DFT results

Formula	Symmetry	Theory	States at the Fermi level [per eV per atom]
Ag<sub>2</sub>InGa<sub>2</sub>	P6<sub>3</sub>/mmc, hexagonal	DFT (r2SCAN)	0.32
Co<sub>2</sub>Ni<sub>9</sub>Ir	P4/mmm, tetragonal	DFT (r2SCAN)	1.13
Sc<sub>3</sub>TiAs<sub>4</sub>	Cmmm, orthorhombic	DFT (r2SCAN)	0.32
BaSr<sub>4</sub>In<sub>5</sub>	P4/mmm, tetragonal	DFT (r2SCAN)	0.24
Rh<sub>3</sub>Ga<sub>2</sub>Al	P4/mmm, tetragonal	DFT (r2SCAN)	0.28
YbAuSi	Imm2	DFT (r2SCAN)	0.52
FePd6Au5	Cmmm	DFT (r2SCAN)	0.40
PaPuGa<sub>6</sub>	P-6m2, hexagonal	DFT (r2SCAN)	0.56